First-principles data

Calculations on substitutional Mg on the Mn site in MnIr4Ga3 (#139) (sublattice concentration 1/4) with r2SCAN yield a density of states N(E) averaged over approximately EF ± 0.4 eV of 0.211 states/eV per atom, a near-EF spin polarization of 43.32 %, a total spin magnetic moment of the cell of 13.43 Bohr magnetons and a maximum atom-resolved spin moment of 3.943 Bohr magnetons.
With r2SCAN+SOC, we obtain for Y6P3TeS2 (C2/m) (+3.38% shear strain between [100] and [010]) a density of states N(E) averaged over approximately EF ± 0.4 eV of 0.329 states/eV per atom.
Calculations on HfPd2Cu (#123) with PBEsol yield a density of states N(E) averaged over approximately EF ± 0.4 eV of 0.844 states/eV per atom.
With TPSS, we obtain for Ti2SnP (#194) a density of states N(E) averaged over approximately EF ± 0.4 eV of 0.723 states/eV per atom.
With r2SCAN, we obtain for SrAu2Zn2 (#69) a density of states N(E) averaged over approximately EF ± 0.4 eV of 0.402 states/eV per atom.
With HSE06, we obtain for ZrNi2SiGe (#107) (periodic 1/1 multilayer) a density of states N(E) averaged over approximately EF ± 0.4 eV of 0.390 states/eV per atom.
Calculations on substitutional Ni on the Pd site (site 1 of 2) in CoPd (#187) (x_Ni = 6.25%) with PBEsol yield a density of states N(E) averaged over approximately EF ± 0.4 eV of 1.087 states/eV per atom, a near-EF spin polarization of -60.86 %, a total spin magnetic moment of the cell of 34.06 Bohr magnetons and a maximum atom-resolved spin moment of 1.987 Bohr magnetons.
With PBEsol, we obtain for Y3ScHf4Ag4 (#8) a density of states N(E) averaged over approximately EF ± 0.4 eV of 0.848 states/eV per atom, a maximum zone-centre phonon frequency ω_max of the modelled cell of 212.7 cm⁻¹ and a ΔH_mix relative to ScHfAg (Cmcm) and YHfAg (Cmcm) of 7.601 meV/atom.
With HSE06, we obtain for ordered Mo0.5W2.5Ir2Ni (#8) a density of states N(E) averaged over approximately EF ± 0.4 eV of 0.574 states/eV per atom.
With r2SCAN, we obtain for substitutional Sn on the Co site (6-fold site) in Hf4Co7Ge6 (#229) (sublattice concentration 1/14) a density of states N(E) averaged over approximately EF ± 0.4 eV of 0.621 states/eV per atom.
With PBEsol, we obtain for Hf2WNi4Ge4 (#71) a density of states N(E) averaged over approximately EF ± 0.4 eV of 0.597 states/eV per atom.
Calculations on LaCr12 (#139) with HSE06 (remark: doubtful: a missing or small moment may come from starting with too little spin, or none) yield a density of states N(E) averaged over approximately EF ± 0.4 eV of 0.615 states/eV per atom.
With OFR2, we obtain for a neutral B interstitial in Ti3Al (I4/mmm) (36-atom cell) a density of states N(E) averaged over approximately EF ± 0.4 eV of 1.023 states/eV per atom.
Calculations on Ta6NbWC4N4 (#42) (uniaxial strain ∥ [010]: -1%) with r2SCAN yield a density of states N(E) averaged over approximately EF ± 0.4 eV of 0.426 states/eV per atom, an energy difference ΔE with respect to the unstrained lattice of 1.844 meV/atom and a uniaxial stress (+ tensile, − compressive) of -5.446 GPa.
With LDA, we obtain for Ca2Os2Si2C (C2/m) a density of states N(E) averaged over approximately EF ± 0.4 eV of 0.367 states/eV per atom.
Calculations on CuIn2Sn2 (#42) with HSE06 yield a density of states N(E) averaged over approximately EF ± 0.4 eV of 0.407 states/eV per atom.